Calculated properties

| crystal | space group | theory | result |
|---|---|---|---|
| Tl3Bi(PO4)2 | P-3m1 | DFT-r2SCAN | conventional cell volume (14 atoms) 233.4 Å³ |
| NiFe3P2 | Pmc21, No. 26 | DFT-r2SCAN | conventional cell volume 131.3 Å³; number of atoms in the cell 12; volume per atom 10.94 Å³ |
| BiLa | P4/mmm, No. 123 | DFT-HSE06 | conventional cell volume 64.15 Å³; number of atoms in the cell 2 |
| ZrO2 | P42/nmc, No. 137 | DFT-PBE | conventional cell volume (6 atoms) 69.55 Å³ |